Pt5CuSi in P4/mmm, no. 123 was studied in r²SCAN+SOC, where its unit cell volume equals 104.6 Å³ and its number of atoms in the cell equals 7.